Task: estimate the r²SCAN result for the (10-2) surface of MgAlF5 (C2/c).
Answer: E_ads of CO (this calculation's functional) -0.46 eV